Computed values

compound	space group	method	remark	result
Mo7C2	P21	r2SCAN	-	net moment 0.00 μB/formula unit
MnFe3	P63/mmc	HSE06	-	total spin moment 13.45 μB per formula unit
Ti3As2Te2	R-3m, no. 166	rev-vdW-DF2	-	magnetic moment per formula unit 0.00 μB
potassium bismuth telluride (K3BiTe3)	P213, no. 198	r2SCAN	-	total spin moment 0.00 μB/formula unit
TlAg16Ga7B8O32	P1	r²SCANh	-	magnetic moment per formula unit 0.00 μB
vanadium(II) phosphate	Pca21, no. 29	r²SCAN+U	the magnetic order is undecided	total magnetic moment 3.00 μB/formula unit
lithium indium aluminum sulfide (Li2InAlS4)	Pc, no. 7	r²SCAN+rVV10	-	magnetic moment 0.00 μB per formula unit
L12 Pd3Fe	-	r²SCANh	-	net magnetic moment per formula unit 4.63 μB
Mn-Fe-Ga compound MnFe14Ga	Cmmm, no. 65	r2SCAN	-	net moment 39.62 μB per formula unit
U-Ir-Al compound UIrAl	P-62m, no. 189	HSE06	other calculations of this phase find no net moment	total magnetic moment 2.16 μB per formula unit
Pb21IrV6O56P7	R3, no. 146	r²SCAN+rVV10	-	total spin moment 0.00 μB per formula unit
VNbCTe2	P3m1, no. 156	r²SCAN+rVV10	-	magnetic moment 0.00 μB/formula unit
Mn3As2	C2/m	r2SCAN	the magnetic order is undecided	net moment 0.00 μB per formula unit
sodium iridium oxide (Na2IrO4)	C2/m, no. 12	r2SCAN	another spin order may be lower	net moment per formula unit 1.00 μB
RbRuF6	R-3m	r2SCAN	other calculations of this phase find no net moment	total spin moment per formula unit 3.00 μB
alpha-Sr2V2O7	P-1	HSE06	-	total magnetic moment 0.00 μB/formula unit
CdBa2AsP	Cmc21, no. 36	HSEsol	-	magnetic moment per formula unit 0.00 μB
Fe-Ir-Cd compound FeIr2Cd3	P4/mmm, no. 123	PBEsol	not the ground state	magnetic moment per formula unit 2.93 μB
Sr-Gd-Au-Sn compound Sr2GdAu8Sn3	Pnnm, no. 58	PBE+U	another spin order may be lower	magnetic moment 7.3 μB per formula unit
Au-In-Pb compound AuInPb	F-43m, no. 216	r2SCAN	-	net moment 0.00 μB per formula unit
ReSnS3Se	P3m1, no. 156	LDA	another spin order may be lower	net magnetic moment 0.82 μB/formula unit
La-Co-Ga compound La2Co3Ga	R-3m, no. 166	r2SCAN	-	net magnetic moment 3.89 μB per formula unit
Al2TlAsO6	C2/m, no. 12	r²SCAN+rVV10	-	net magnetic moment 0.00 μB per formula unit
hafnium titanium vanadium nitride (Hf2Ti2VN5)	Imm2, no. 44	PBEsol	-	net moment 0.35 μB/formula unit